Calculated properties

formula; symmetry; functional; result
rhombohedral CoSiF₆; R3̄; r2SCAN+U; mean Co spin magnetic moment including the spin polarization it induces 3 Bohr magnetons
monoclinic Ba₅Fe₃W₂O₁₅; C2/m; r2SCAN+U; "energy above the hull (EAH) 7 meV per atom; density 7.27 g/cm³"